Compound  Symmetry  Theory  ΔE_f [eV atom⁻¹]  lab value
beta-LiAl  Fd-3m  PBE+D3  -0.20  formation enthalpy -48.1 kJ/mol (298 K)
Cu2FeInTe4  I-4  r2SCAN+rVV10  -0.18  -
Hf2SiPTe2  P-4m2  r2SCAN+rVV10  -0.91  -
LiNbPt2  P4/mmm  PET-OMAD-S (machine-learned potential)  -0.61  -
PtP  R-3m  RPA@r2SCAN  -0.17  -
MoPt3  I4/mmm  MACE-MPA-0 (machine-learned potential)  -0.27  -
TiMn2S6  P-3m1  r2SCAN+rVV10  -1.04  -
Co3MnN  Pm-3m  DFT-r2SCAN  -0.15  -
PtY7Br12  R-3  r2SCAN+rVV10  -1.89  -
Al5Zn3Sr2  P-4m2  DFT-r2SCAN  -0.28  -
Ni4Ru2PtIrSi4  I4mm  PET-OMat-S (machine-learned potential)  -0.49  -
delafossite CuInO2  R-3m  r2SCAN+U+rVV10  -1.41  -
Cu4Au  I4/m  DFT-r2SCAN  -0.02  -
SnHg2GeAsP3  P1  DFT-r2SCAN  0.00  -
Ag2Cs2Se3  C2/c  r2SCAN+rVV10  -0.71  -
Na2SrThCl8  P2/m  r2SCAN+rVV10  -2.45  -